## Ge3 Mg2 Ni2 (C2/m)
r2SCAN results
interband imaginary permittivity ε″ at 0.5 eV: 51
interband imaginary permittivity ε″ at 0.75 eV: 51
interband imaginary permittivity ε″ at 1 eV: 31
interband imaginary permittivity ε″ at 1.25 eV: 21
interband imaginary permittivity ε″ at 1.5 eV: 19
interband imaginary permittivity ε″ at 2 eV: 19

## As4 Mg1 Sc4 Te1 (P4/nmm)
HSE06 results
calculated bandgap: 0.00 eV

## Mn2 O4 Sn1 (Imma)
r²SCAN+U results
maximum phonon frequency: 645 1/cm
highest zone-center longitudinal optical phonon frequency: 645 1/cm
arithmetic mean of the phonon frequencies: 328 1/cm
Debye temperature Θ$_D$ based on the mean phonon frequency ⟨ω⟩: 629 K
width of the largest phonon bandgap: 0 1/cm
vibrational zero-point energy: 61.0 meV per atom

## SrGeSe2 (C2/c)
r²SCAN+rVV10 results
G-modulus: 18.0 GPa
Young's modulus E: 46.2 GPa
Poisson's coefficient ν: 0.28
theoretical density: 4.68 g cm⁻³
bulk modulus: 35.2 GPa
A$_U$: 3.1

## Zn3V2O8 (Cmce)
r2SCAN results
maximum phonon frequency: 930 1/cm
highest zone-center longitudinal optical phonon frequency: 929 1/cm
arithmetic mean of the phonon frequencies: 371 1/cm
Debye temperature Θ$_D$ based on the mean phonon frequency ⟨ω⟩: 711 K
width of the largest phonon bandgap: 145 1/cm
vibrational zero-point energy: 68.9 meV per atom

## Ca2 Cu3 Ga4 (Fmmm)
r2SCAN results
optical absorption per unit volume of a small spherical particle in water between 400 and 700 nm: 18 μm²/μm³
optical absorption per unit volume of a small spherical particle in water between 700 and 1350 nm: 3.2 μm²/μm³

## Au1 Ba2 Ge1 Si2 (Fmmm)
r2SCAN results
V$_{zz}$ at the Ge nucleus: -5.09 ×10²¹ V/m²
EFG asymmetry parameter η at the Ge site: 0.88
Ge NQCC (absolute value): 24.1 MHz
highest-frequency Ge NQR line: 3.76 MHz
V$_{zz}$ at the Si nucleus: 2.01 ×10²¹ V/m²

## AlB2-type UB$_2$
r2SCAN results
magnetisation μ$_{0M}$: 0.42 T
degree of spin polarisation at the Fermi energy: 20 %